Calculated properties

compound  symmetry  theory  result
zinc-blende SiGe  F-43m  Tersoff (force field)  unit-cell volume 170.2 Å³; number of formula units Z 4; volume per atom 21.27 Å³
Cu3VS2Te2  Cmm2  DFT (r2SCAN)  unit cell volume 359.4 Å³; number of atoms in the cell 16
HfZn5  Cmmm  DFT (r2SCAN)  unit cell volume 184.3 Å³; number of formula units Z 2
RbYBeF6  P21/m  DFT (r2SCAN)  unit cell volume (Z = 2) 246.4 Å³
ordered Ba0.2Ca0.8Se  C2/m  hybrid DFT (HSE06)  unit cell volume (20 atoms) 565.1 Å³
CuAg2Sn4  C2/m  DFT (r2SCAN)  volume of the unit cell (Z = 2) 309.5 Å³
NaZrSbO  P4/nmm  DFT (r2SCAN)  volume of the conventional unit cell 150.7 Å³; number of formula units Z 2
Y(CO3)F (yttrium carbonate fluoride)  P-6m2  DFT (r2SCAN)  volume of the conventional unit cell 89.70 Å³; number of formula units Z 1